Calculated properties

Q: What does hybrid DFT (HSE06) give for AuGa3Ge2Sc3 (P-62m, no. 189)?
A: The energy of formation is -0.7 eV per atom.

Task: estimate the DFT (r2SCAN) result for CoCrTa (Amm2, no. 38).
Answer: energy of formation 0.0 eV per atom

Task: estimate the r2SCAN+rVV10 result for CdGa2GeN4 (Pmn2_1, no. 31).
Answer: energy of formation -0.4 eV per atom

Task: estimate the r2SCAN+rVV10 result for NaCuMnTe3 (P21/m).
Answer: energy of formation -0.5 eV per atom

Task: estimate the OFR2 result for N6W5 (P6_3/mcm, no. 193).
Answer: energy of formation -0.6 eV per atom

Task: estimate the DFT (r2SCAN) result for CuGd2RbTe4 (Cmcm, no. 63).
Answer: energy of formation -1.4 eV per atom

Q: What does vdW-DF-cx give for SbInSe3 (P21/m) (remark: doubtful: it includes the strain energy of another functional's geometry)?
A: The energy of formation is -0.4 eV per atom.

Q: What does SevenNet-0 (machine-learned potential) give for IrCu4Al2 (R-3m)?
A: The energy of formation is -0.2 eV per atom.

Q: What does DFT (r2SCAN) give for Al6BaZn2 (P4/mmm, no. 123)?
A: The energy of formation is -0.1 eV per atom.

Task: estimate the r2SCAN+rVV10 result for K3NaSe4 (Immm, no. 71).
Answer: energy of formation -1.0 eV per atom

Q: What does DFT (r2SCAN) give for GaO2SY (P4mm, no. 99)?
A: The energy of formation is -2.6 eV per atom.

Q: What does DFT (r2SCAN) give for Gd4Al4O11 (P1)?
A: The energy of formation is -3.4 eV per atom.